With DFT-PBEsol, we obtain for Co3Pd2 (C2/m) (remark: another spin order may be lower) a magnetic moment of 5.98 μB/formula unit. With DFT (LDA), we obtain for Ta2CrSe6 (C2/m) a magnetic moment of 2.43 μB/formula unit. With r2SCAN+rVV10, we obtain for NaMg3InTe5 (P3m1) a magnetic moment of 0.00 μB/formula unit. Calculations on BaCaCoWO6 (F-43m) with DFT (LDA) (remark: another spin order may be lower) yield a magnetic moment of 3.0 μB/formula unit. Calculations on NiNb2O6 (P42/mnm) with r2SCAN+U yield a magnetic moment of 0.00 μB/formula unit. With DFT-r2SCAN, we obtain for CuMg2WO6 (P21/c) a magnetic moment of 0.00 μB/formula unit. Calculations on V2W2S7Te (P3m1) with OFR2 (remark: another spin order may be lower) yield a magnetic moment of 1.79 μB/formula unit. With DFT-r2SCAN, we obtain for rock-salt TmAs (Fm-3m) (remark: other calculations of this phase find no net moment) a magnetic moment of 1.77 μB/formula unit. With DFT-PBE, we obtain for γ-MoNi3 a magnetic moment of 0.00 μB/formula unit. Calculations on Mg3GeSb4(BF4)4F18 (P1) with r2SCAN+rVV10 yield a magnetic moment of 0.00 μB/formula unit. Calculations on Hg2CdZnS4 (I-42m) with DFT-r2SCAN yield a magnetic moment of 0.00 μB/formula unit. Calculations on NiSe (R-3m) with PBE+U yield a magnetic moment of 0.00 μB/formula unit. With DFT-r2SCAN, we obtain for Ba8HfIr4Ta3O24 (Pm-3m) a magnetic moment of 1.00 μB/formula unit. With DFT-r2SCAN, we obtain for K2Ag5In4 (Fmmm) a magnetic moment of 0.00 μB/formula unit. Calculations on Hg2NI (P63/mmc) with r2SCAN+D4 yield a magnetic moment of 0.00 μB/formula unit. Calculations on berlinite (AlPO4) with DFT-r2SCAN yield a magnetic moment of 0.00 μB/formula unit.